Simulation summary

With DFT (r2SCAN), we obtain for Sc2CuAs (Pmmn) a unit cell volume of 311.0 Å³ and a number of atoms in the cell of 16.